Laboratory data

Cu by measurement -> Sommerfeld coefficient 0.696 mJ/(mol K²)